Simulation summary

Compound  Symmetry  Method  Result
CsSbN2  Fd-3m, no. 227  PET-OMat-S (machine-learned potential)  unit cell volume 743.7 Å³; number of formula units Z 8
NiPd2Ge4  R-3m, no. 166  r²SCAN  cell volume V (hexagonal axes) 344.4 Å³; number of atoms in the cell 21
ZrPtGe  F-43m  r²SCAN  cell volume 234.9 Å³; number of atoms in the cell 12; volume per atom 19.58 Å³
Cs3TaO4  Pnma, no. 62  HSE  unit-cell volume 821.1 Å³; number of atoms in the cell 32